Calculated properties

Calculations on TlCuHg2Te4 in I-42m, No. 121 with DFT (r2SCAN) yield a unit cell volume (16 atoms) of 534.6 Å³.
With r2SCAN+rVV10, we obtain for HgBeO2 in P1, No. 1 a volume of the conventional unit cell (Z = 12) of 561.6 Å³.
With BLYP, we obtain for gamma-SrRh2As2 a cell volume V of 218.9 Å³ and a number of atoms in the cell of 10.
Calculations on Mg3Sn2Se2Te3 in C2/m, No. 12 with DFT (PBEsol) yield a cell volume (Z = 2) of 519.7 Å³.
Calculations on Ti2Cr3Co in R-3m, No. 166 with DFT (r2SCAN) yield a unit cell volume (hexagonal axes) of 239.9 Å³ and a number of formula units Z of 3.
Calculations on TaVS8 in P422, No. 89 with PET-OMat-S (machine-learned potential) yield a cell volume V (10 atoms) of 179.3 Å³.
With r2SCAN+rVV10, we obtain for Hg3HfS2Cl6 in P21/c a unit cell volume of 618.5 Å³, a number of formula units Z of 2 and a volume per atom of 25.77 Å³.
With PET-MAD-S 1.6 (machine-learned potential), we obtain for Hf5Tl2N3 in R-3m, No. 166 a unit cell volume (hexagonal axes, Z = 3) of 478.4 Å³.
Calculations on KLaS2 in R-3m, No. 166 with rSCAN yield a volume of the unit cell (hexagonal axes) of 348.4 Å³ and a number of atoms in the cell of 12.
Calculations on Al2S3 in C2/m, No. 12 with CHGNet 0.3.0+D3(BJ) (machine-learned potential) yield a unit cell volume (20 atoms) of 365.2 Å³.
Calculations on Ti2TaSb in P4/mmm, No. 123 with PET-OMAD-S (machine-learned potential) yield a unit cell volume (4 atoms) of 70.56 Å³ and a volume per atom of 17.64 Å³.
With r2SCAN+rVV10, we obtain for RhTi2Se6 in C2/m, No. 12 a unit cell volume of 390.4 Å³ and a number of formula units Z of 2.
Calculations on NaBe4As2P in C2/m, No. 12 with TM yield a unit-cell volume of 238.6 Å³ and a number of atoms in the cell of 16.
With DFT (PBE), we obtain for LiBaBi in Pnma a unit cell volume of 392.5 Å³ and a number of formula units Z of 4.
Calculations on Co2Si3 in P-3m1 with DFT (r2SCAN) yield a volume of the conventional unit cell of 57.81 Å³, a number of atoms in the cell of 5 and a volume per atom of 11.56 Å³.
With hybrid DFT (HSE06), we obtain for AlSe in P63/mmc, No. 194 a cell volume (8 atoms) of 221.2 Å³ and a volume per atom of 27.65 Å³.
With rev-vdW-DF2, we obtain for CS2 in Pa-3 a cell volume V (Z = 4) of 311.9 Å³.
With hybrid DFT (HSE06), we obtain for CaSn2 in P-3m1 a unit cell volume (Z = 1) of 91.72 Å³ and a volume per atom of 30.57 Å³.
Calculations on Mg3Zr2O7 in Cmcm with DFT (r2SCAN) yield a unit cell volume (Z = 4) of 572.6 Å³.
With DFT (PBEsol), we obtain for Ba2Cu2Cd2S5 in C2/m a cell volume V (22 atoms) of 486.3 Å³.
With r2SCAN+U, we obtain for Mg3NiO4 in I4/mmm, No. 139 a volume of the conventional unit cell (16 atoms) of 148.2 Å³ and a volume per atom of 9.260 Å³.
With MACE-MPA-0 (machine-learned potential), we obtain for Cs2RbZn3H9 in R-3m, No. 166 a cell volume V (hexagonal axes, Z = 3) of 665.1 Å³.
Calculations on Cd2ZnSe2Te in P3m1 with MACE-MPA-0 (machine-learned potential) yield a unit cell volume (6 atoms) of 179.9 Å³.
With PET-OMAD-S (machine-learned potential), we obtain for TaNb5In2 in I4/mmm, No. 139 a volume of the unit cell of 294.2 Å³, a number of atoms in the cell of 16 and a volume per atom of 18.39 Å³.
Calculations on TlCdF3 in Pm-3m, No. 221 with MS1 yield a conventional cell volume (5 atoms) of 88.84 Å³ and a volume per atom of 17.77 Å³.
With DFT-LDA, we obtain for MoP2 in C2/m, No. 12 a unit cell volume (Z = 4) of 170.1 Å³.
With PET-OMat-S (machine-learned potential), we obtain for FeCoNi2Si8 in P4mm, No. 99 a unit cell volume of 156.2 Å³, a number of atoms in the cell of 12 and a volume per atom of 13.02 Å³.
Calculations on Ta5C3Sb in P-3m1, No. 164 with r2SCAN+rVV10 yield a conventional cell volume (18 atoms) of 263.3 Å³ and a volume per atom of 14.63 Å³.
Calculations on Pb2ZrTiO6 in I4mm with DFT (PBE) yield a conventional cell volume (20 atoms) of 281.5 Å³.
Calculations on AgHSe in Aem2, No. 39 with rVV10 yield a unit cell volume of 249.3 Å³ and a number of formula units Z of 4.
Calculations on CsScGeBr6 in P312, No. 149 with PET-OMat-S (machine-learned potential) yield a cell volume of 364.6 Å³ and a number of formula units Z of 1.
With vdW-DF-cx, we obtain for NbSe2F2 in C2/m a volume of the conventional unit cell of 399.6 Å³ and a number of formula units Z of 4.